compound; space group; method; share of polar phonons in the pure crystal's scattering of electrons at 600 K [%]; ratio of the best axis's peak power factor with electrons at 600 K by AMSET to the worst axis's at that doping; peak power factor with electrons at 600 K by AMSET along the best axis [μW/(cm K²)]; conductivity with 10¹⁹ electrons per cm³ at 600 K by AMSET [S/cm]; mobility with 10¹⁹ electrons per cm³ at 600 K by AMSET [cm²/(V s)]
Ag2CdGeS4; Pna21; AMSET without the carriers' screening of phonons (r2SCAN's bands fitted to HSE06's, with spin-orbit coupling); 93; 1.1; 4.0; 101; 63